First-principles data

1. amorphous Si41B29Ca16Y14 oxide: r2SCAN+rVV10 (remark: a learned potential made the glass) density d 2.85 g/cm³
2. PbPuF6 (R-3m, no. 166): r2SCAN+U theoretical smallest direct band-gap energy E_g,dir 1.92 eV, theoretical fundamental gap including spin–orbit effects 1.88 eV
3. Ga2CS (I-42d, no. 122): r2SCAN with the gap of HSE06, with independent particles largest principal refractive index at 1550 nm 2.67
4. Si2(CN2)N2 (Aea2), interstitial Mo, in equilibrium with the phases into which the crystal would decompose: r2SCAN with HSE06 band edges formation energy with the Fermi level at midgap 4.49 eV